Crystal  Symmetry  Theory  Result
orthorhombic Ni₂Pt₇  #69  PET-OMat-S (machine-learned potential)  unit cell volume 527.3 Å³; number of formula units Z 4
trigonal BiRu₂O₆  #162  HSE06  cell volume V (9 atoms) 114.2 Å³
trigonal Sn₂PtSe₆  #164  rev-vdW-DF2  cell volume 222.6 Å³; number of formula units Z 1; volume per atom 24.74 Å³
18R-ZnS  R3m  Stillinger-Weber (force field)  unit-cell volume (hexagonal axes, Z = 18) 710.9 Å³
tetragonal Bi₂CuO₄  #139  PBE+D3(BJ)  unit-cell volume (14 atoms) 197.5 Å³
orthorhombic BaAu₂SnS₅  #20  r²SCAN  unit cell volume (36 atoms) 891.7 Å³
hexagonal CeMgPt  #189  r²SCAN+rVV10  unit cell volume (9 atoms) 201.5 Å³; volume per atom 22.39 Å³
monoclinic Ni₃Sn₄  #12  LDA  volume of the unit cell 240.6 Å³; number of atoms in the cell 14; volume per atom 17.18 Å³
CdHgSTe  Cm  r²SCAN  cell volume V 483.7 Å³; number of formula units Z 4
Ir5Si3  Pbam  r²SCAN  unit cell volume 219.4 Å³; number of atoms in the cell 16
Sillén X1 phase BaBiO₂Br  -  r²SCAN  unit cell volume 467.4 Å³; number of atoms in the cell 20
trigonal Li₃ScAs₂  #164  HSE12  unit cell volume 94.96 Å³; number of atoms in the cell 6; volume per atom 15.83 Å³
rhombohedral Cu₃VSe₃S  #160  r²SCAN  unit cell volume (hexagonal axes) 507.1 Å³; number of formula units Z 3
tetragonal K₅AuO₂Te  #123  r²SCANh  volume of the conventional unit cell (9 atoms) 266.2 Å³
orthorhombic SrCaYBiO₆  #16  r²SCAN  unit cell volume 581.2 Å³; number of formula units Z 4
HfW2O6  Pnnm  r²SCAN  volume of the conventional unit cell 611.3 Å³; number of formula units Z 6; volume per atom 11.32 Å³